Calculated properties

[r2SCAN meta-GGA] intermetallic Zr₂Zn₂Al₃In (Fmmm): avg. distance from In to its 12 NNs = 2.918 angstrom